Simulation summary

| Crystal | Space group | Functional | Remark | E_mix (ref. TiAu3 and TiAg3, both I4/mmm) [meV/atom] |
|---|---|---|---|---|
| Ag5AuTi2 | Cmmm | HSE | doubtful: the cell and its end members may not have kept one structure | -56.12 |